V2NH [No. 166] (gap: HSE06, wavelength: 365, period: 100, width: 30, height: 150) was studied in PBEsol, with independent particles, where its index of refraction of the film at 365 nm equals 2.27 and its film extinction coefficient at 365 nm equals 3.83. ZrRuI6 [P31m] was studied in r2SCAN+rVV10, where its ω_max equals 234 cm-1, its highest zone-center longitudinal optical phonon frequency equals 231 cm-1, its DOS-weighted average phonon frequency ωav equals 109 cm-1, its Debye temperature from the mean lattice vibrational frequency equals 208 K, its largest frequency gap in the phonon band structure equals 28 cm-1 and its ZPVE equals 20.2 meV per atom.